Computed values

With r²SCAN+rVV10, we obtain for NH<sub>4</sub>AuI<sub>3</sub> (P-1) a N 2p PDOS at E<sub>F</sub> (states/eV/N atom) of 0.001, a H 1s PDOS at E<sub>F</sub> (states/eV/H atom) of 0.001, an Au 5d PDOS at E<sub>F</sub> (states/eV/Au atom) of 0.15 and an I 5p PDOS at E<sub>F</sub> (states/eV/I atom) of 0.15. With r2SCAN meta-GGA, we obtain for CoSi<sub>2</sub>(110) contact to Si(110) with carbon substituted for silicon at the interface (1.59×10¹⁴/cm²) (remark: another sort of site lies lower; a lone dopant may differ; an idealized interface; this method failed its lab check) a Δφ<sub>Bn</sub>, doped minus clean interface of 0.02 eV. Calculations on K<sub>4</sub>CdPu<sub>3</sub>O<sub>12</sub> (Im-3m) with r²SCAN+U yield a net spin moment of 0.30 Bohr magnetons per atom. With r²SCAN+rVV10, we obtain for 1T-zirconium disulfide a volume per atom of 22.9 Å3/atom. With r2SCAN meta-GGA, we obtain for MgIn<sub>2</sub>HfO<sub>6</sub> (R3) a maximum thickness-shear-mode (TSM) coupling coefficient k² of 1.6 %, a thin-film piezo coefficient e31f (max.) of 0.44 C m⁻² and a highest figure of merit for piezoelectric energy harvesting of 1.7 GPa. Calculations on vacancy-ordered double perovskite cesium hexachlorotungstate(IV) with r²SCAN+U+rVV10 yield a calculated lowest direct bandgap of 1.78 eV and a calculated band gap including spin-orbit coupling of 1.73 eV. With r2SCAN meta-GGA, we obtain for Cs2RbVO4 (P21/m) a V quadrupolar coupling constant C<sub>Q</sub> (absolute value) of 1.52 MHz and a frequency of the uppermost V NQR line of 0.313 MHz. Calculations on SmMgIn (P-62m) with r2SCAN meta-GGA yield a square root of the per-axis mean-square displacement (MSD) of Sm at 0 K of 0.037 angstrom, a square root of the per-axis mean-square displacement (MSD) of Mg at 0 K of 0.061 angstrom and a square root of the per-axis mean-square displacement (MSD) of In at 0 K of 0.040 angstrom. With r2SCAN meta-GGA, we obtain for BiCuPdSe<sub>3</sub> (P2<sub>1</sub>2<sub>1</sub>2<sub>1</sub>) a b-axis electron effective mass of 0.31 m0, a m<sub>e</sub>* along a of 0.35 m0 and a conduction-band effective mass along c of 0.83 m0. Calculations on Y<sub>3</sub>SbTe<sub>2</sub> (P-3m1) with r²SCAN+rVV10 yield a density of 6.09 g cm⁻³, an energy relative to competing phases of 13 meV per atom, a cohesive energy per atom of 4.99 eV atom⁻¹ and a DOS at E<sub>F</sub> of 0.47 per eV per atom. Calculations on Cu<sub>2</sub>O<sub>3</sub> (copper(III) oxide) (Ia-3) with r2SCAN meta-GGA yield an average self-force constant of Cu of 273 N/m and an average self-force constant of O of 180 N/m. Calculations on a random solid solution of Cr<sub>x</sub>Mn<sub>1−x</sub>B<sub>4</sub> (x = 0.5) (Pnnm) with r2SCAN meta-GGA yield a mean nearest-neighbour Cr–B distance of 2.16 angstrom and a mean nearest-neighbour Mn–B distance of 2.15 angstrom. Calculations on a Tl(0001) contact to monolayer ZrSe<sub>3</sub> with r²SCAN+rVV10 (remark: the sheet didn't stay whole) yield an unrelaxed work of separation W<sub>sep</sub> of 0.955 J/m^2, an equilibrium interlayer distance d<sub>eq</sub> of 2.932 angstrom and a work function Φ of the contact of 3.705 eV. Calculations on a Pd<sub>2</sub>SeI<sub>2</sub>(114) slab (I4<sub>1</sub>/amd) with r²SCAN+rVV10 (remark: perhaps lowered by a distortion) yield a surface energy γ of 0.49 J/m^2. With r²SCAN+rVV10 with HSE06 band edges, we obtain for the MgGeAs<sub>2</sub>(001) (I-42d)/Ag<sub>3</sub>AsS<sub>3</sub>(11-20) (R3c) heterojunction a valence band discontinuity ΔE<sub>v</sub> (positive if higher in MgGeAs<sub>2</sub>) of -0.01 eV and a conduction band discontinuity ΔE<sub>c</sub> (positive if higher in MgGeAs<sub>2</sub>) of -0.27 eV. With r2SCAN meta-GGA, we obtain for BaRh<sub>2</sub>In<sub>2</sub> (I4/mmm) a density of states at the Fermi energy of 0.24 per eV per atom.